PET-MAD-S 1.6 (machine-learned potential) predicts that Sr₂BiF₂ (space group I4/mmm) has a wavenumber of the lowest-lying optical phonon at the Brillouin zone centre (negative if imaginary) of 69.76 1/cm. MACE-MPA-0 (machine-learned potential) predicts that NiPt₅Fe₂ (space group I4/mmm) has a wavenumber of the lowest-lying optical phonon at the Brillouin zone centre (negative if imaginary) of 64.74 1/cm. GAM predicts that Ba₄BiTe₂Br (space group I4/mmm) (same cell size and shape as Sr₄BiTe₂Br) has a wavenumber of the lowest-lying optical phonon at the Brillouin zone centre (negative if imaginary) of 37.55 1/cm. Measurements on ZnO (P63mc) find a thermal conductivity of 60 W/(m K) (ceramic, 298 K, 0.5% porosity) and a thermal conductivity of 60 W/(m K) (wurtzite, in the basal plane). r²SCAN predicts that zinc monoxide has a wavenumber of the lowest-lying optical phonon at the Brillouin zone centre (negative if imaginary) of 92.03 1/cm, a directionally averaged lattice thermal conductivity κL at 300 K of 48.70 W/m-K, a lattice contribution to the thermal conductivity normal to the c axis at 300 K of 46.15 W/m-K and a mean phonon thermal conductivity κph at 300 K, excluding phonon-isotope scattering of 54.04 W/m-K. r2SCAN+D3(BJ)-ATM gives LaZrBiO₆ (space group P312) (same cell size and shape as LaZrSbO₆) a wavenumber of the lowest-lying optical phonon at the Brillouin zone centre (negative if imaginary) of 65.34 1/cm, a mean clamped-ion dielectric constant of 4.380, a mean long-wavelength refractive index of 2.093 and a refractive index difference ne − no of -0.195. PBEsol gives NbAgCo3Ni (space group R3m) (+0.75% biaxial strain in the (0001) plane) a wavenumber of the lowest-lying optical phonon at the Brillouin zone centre (negative if imaginary) of 128.0 1/cm. PET-MAD-S 1.6 (machine-learned potential) gives Ti4Nb5 (space group P-3m1) a wavenumber of the lowest-lying optical phonon at the Brillouin zone centre (negative if imaginary) of 47.70 1/cm. r²SCAN gives B2 ruthenium monoaluminide (biaxially strained by -0.75% in the (110) plane) a wavenumber of the lowest-lying optical phonon at the Brillouin zone centre (negative if imaginary) of 321.1 1/cm.